DFT results

When BaAuCmSe3 [Cmcm] is calculated with r2SCAN+rVV10, the volume is 27.0 Å³/atom.

We ran r2SCAN+U on SrMn₃(PO₄)₃ [Imma] (remark: without LO-TO splitting) and found that its top optical phonon is 1117 cm-1.

We ran r²SCAN on MgTiNi2 [P4/mmm] and found that its field gradient Vzz (Mg) is -0.87 ×10²¹ V/m², its field gradient's asymmetry (Mg) is 0.00, its quadrupole coupling size (Mg) is 4.20 MHz, its highest NQR line (Mg) is 1.26 MHz, its field gradient Vzz (Ti) is 1.32 ×10²¹ V/m² and its field gradient's asymmetry (Ti) is 0.00.

We ran r2SCAN+rVV10 on Mn₃(P₂S₆)S [P3m1] and found that its largest atomic moment is 4.06 μB, its magnetisation is 0.00 T and its lead of parallel spins over the best other order is -178 meV per magnetic atom.

We ran r2SCAN with HSE06 band edges on Sc2Pt on Si(001) (remark: this method failed its lab check) and found that its electron barrier is 0.10 eV and its hole barrier is 1.02 eV.

We ran r²SCAN on Ca3PdPt [P21/c] and found that its plasma frequency is 2.13 eV, its rms Fermi velocity is 3.44 ×10⁵ m/s, its resistivity times mean free path is 40.5 ×10⁻¹⁶ Ω m², its lowest plasma frequency is 1.98 eV, its highest plasma frequency is 2.21 eV and its resistivity times mean free path along best axis is 37.7 ×10⁻¹⁶ Ω m².

When Rb₃Al₂GaBi₃H₃ [R3] is calculated with PBEsol, the energy of formation is -0.26 eV/atom.

We ran r²SCAN on ordered La₃In₀.₇₅Ga₀.₂₅ [P4/mmm] and found that its plasma frequency is 3.24 eV, its rms Fermi velocity is 3.15 ×10⁵ m/s, its resistivity times mean free path is 16.5 ×10⁻¹⁶ Ω m², its lowest plasma frequency is 3.12 eV, its highest plasma frequency is 3.30 eV and its resistivity times mean free path along best axis is 15.6 ×10⁻¹⁶ Ω m².

We ran r²SCAN on Sc₄Pt₂ZnGa [R3̄m] and found that its electrons per atom (filled shells, Sc 3d) is 1.9, its band centre from the Fermi level (filled shells, Sc 3d) is -2.43 eV, its electrons per atom (filled shells, Pt 5d) is 9.0, its band centre from the Fermi level (filled shells, Pt 5d) is -3.84 eV, its electrons per atom (filled shells, Zn 3d) is 9.9 and its band centre from the Fermi level (filled shells, Zn 3d) is -7.57 eV.

We ran r2SCAN + spin-orbit coupling on Nb₂CrFe [P4/mmm] and found that its orbital moments (spins along c, Nb) is -0.009 μB, its orbital moments (spins along c, Cr) is 0.007 μB and its orbital moments (spins along c, Fe) is 0.041 μB.

We ran r²SCAN on Zn₂GeO₄ [P4₁22] and found that its elastic constant (C11) is 317 GPa, its elastic constant (C12) is 104 GPa, its elastic constant (C13) is 152 GPa, its elastic constant (C33) is 238 GPa, its elastic constant (C44) is 105 GPa and its elastic constant (C66) is 50.5 GPa.

We ran SevenNet-l3i5 (machine-learned potential) on VWCN [R3̄m] and found that its lowest optical phonon at the zone centre (negative if imaginary) is -217.4 cm⁻¹.

We ran HSE06 on La₂₄V₇O₄₅(BO₃) [P1] (remark: the magnetic order is undecided) and found that its largest atomic moment is 1.44 μB, its magnetisation is 0.13 T and its lead of parallel spins over the best other order is 0.0 meV per magnetic atom.

When Ce₂Mo₂C₃ [C2/m] is calculated with r²SCAN, the absorption of a small sphere in water (400 to 700 nm) is 15 μm²/μm³ and the absorption of a small sphere in water (700 to 1350 nm) is 5.2 μm²/μm³.

When K₂HfCl₂I₄ [C2/m] is calculated with HSE06, the calculated smallest direct gap is 3.199 eV.

When MgPt₂Zn₆ [C2/m] is calculated with r²SCAN, the interband ε2 (0.5 eV) is 48, the interband ε2 (0.75 eV) is 50, the interband ε2 (1 eV) is 41, the interband ε2 (1.25 eV) is 27, the interband ε2 (1.5 eV) is 20 and the interband ε2 (2 eV) is 19.